Calculated properties

ZrPd2Pt5 [#69] | r²SCAN | unscreened plasma energy of free electrons: 4.08 eV | least unscreened plasma energy over polarisations: 3.79 eV | plasmonic quality −ε1/ε2 at 633 nm: 0.31 | sunlight absorbed by an opaque piece: 31 % | daylight through a 10 nm film: 13 % | width of hyperbolic range: 0.00 eV
Sr5Ga2Al3Sn [P-6m2] | r²SCAN | unscreened plasma energy of free electrons: 2.39 eV | least unscreened plasma energy over polarisations: 2.15 eV | lowest plasmon: 11.55 eV | sunlight absorbed by an opaque piece: 48 % | daylight through a 10 nm film: 24 % | width of hyperbolic range: 0.00 eV
Zr5Ge3 [P63/mcm] | r²SCAN | unscreened plasma energy of free electrons: 2.81 eV | least unscreened plasma energy over polarisations: 2.38 eV | lowest plasmon: 17.80 eV | sunlight absorbed by an opaque piece: 48 % | daylight through a 10 nm film: 24 % | width of hyperbolic range: 0.00 eV
Fe4Al2C [I41/amd] | r²SCAN | unscreened plasma energy of free electrons: 2.03 eV | lowest plasmon: 17.53 eV | sunlight absorbed by an opaque piece: 49 % | daylight through a 10 nm film: 27 % | mean interband ε2 from 800 to 2500 nm: 31
MgZrRuIr [#216] | r²SCAN | unscreened plasma energy of free electrons: 5.61 eV | lowest plasmon: 13.07 eV | plasmonic quality −ε1/ε2 at 633 nm: 0.38 | sunlight absorbed by an opaque piece: 43 % | daylight through a 10 nm film: 38 % | mean interband ε2 from 800 to 2500 nm: 27
ZrCu3Si2 [#12] | r²SCAN | unscreened plasma energy of free electrons: 3.98 eV | least unscreened plasma energy over polarisations: 3.73 eV | lowest plasmon: 17.63 eV | sunlight absorbed by an opaque piece: 45 % | daylight through a 10 nm film: 23 % | width of hyperbolic range: 0.00 eV
BaCaLa2Se4 [#10] | r²SCAN+rVV10 | unscreened plasma energy of free electrons: 3.65 eV | least unscreened plasma energy over polarisations: 3.38 eV | lowest plasmon: 11.86 eV | sunlight absorbed by an opaque piece: 63 % | daylight through a 10 nm film: 84 % | width of hyperbolic range: 0.00 eV
Ag8Zn2Sn [C2/m] | r²SCAN | unscreened plasma energy of free electrons: 6.24 eV | least unscreened plasma energy over polarisations: 6.15 eV | plasmonic quality −ε1/ε2 at 633 nm: 0.77 | sunlight absorbed by an opaque piece: 26 % | daylight through a 10 nm film: 23 % | width of hyperbolic range: 0.00 eV
Ca3AlN [Pm-3m] | r²SCAN | unscreened plasma energy of free electrons: 3.73 eV | lowest plasmon: 6.35 eV | sunlight absorbed by an opaque piece: 60 % | daylight through a 10 nm film: 65 % | mean interband ε2 from 800 to 2500 nm: 6.2
SrMg5Al2 [#71] | r²SCAN | unscreened plasma energy of free electrons: 4.56 eV | least unscreened plasma energy over polarisations: 4.48 eV | lowest plasmon: 11.06 eV | plasmonic quality −ε1/ε2 at 633 nm: 0.38 | sunlight absorbed by an opaque piece: 33 % | daylight through a 10 nm film: 16 %
V4Ru5Ga [#123] | r²SCAN | unscreened plasma energy of free electrons: 3.83 eV | least unscreened plasma energy over polarisations: 1.63 eV | lowest plasmon: 12.95 eV | sunlight absorbed by an opaque piece: 39 % | daylight through a 10 nm film: 10 % | width of hyperbolic range: 0.00 eV
Y4AuGe8 [#25] | r²SCAN | unscreened plasma energy of free electrons: 4.03 eV | least unscreened plasma energy over polarisations: 1.33 eV | lowest plasmon: 15.32 eV | plasmonic quality −ε1/ε2 at 633 nm: 0.09 | sunlight absorbed by an opaque piece: 41 % | daylight through a 10 nm film: 23 %